First-principles data

Compound  Symmetry  Method  Electron density-of-states effective mass [mₑ]  NC (300 K) [cm⁻³]  Energy difference between the first and second conduction bands [eV]  Hole effective mass mp* [mₑ]  m*_DOS,h [mₑ]  Effective valence band density of states (300 K) [cm⁻³]
NbZrO4  No. 12  DFT-r2SCAN  1.6  5.1e+19  1.02  2.6  7.0  4.7e+20
RbKNa2Li12Si4O16  I4/m  DFT-r2SCAN  0.54  1e+19  1.16  4.6  5.8  3.5e+20